First-principles data

Q: What does r2SCAN+D3(BJ) give for monoclinic ordered Cs0.2Na0.8H in C2/m?
A: The me* is 0.79 m_0.

Task: estimate the r2SCAN+rVV10 result for Rb4IBr3 in Cmmm.
Answer: me* 0.38 m_0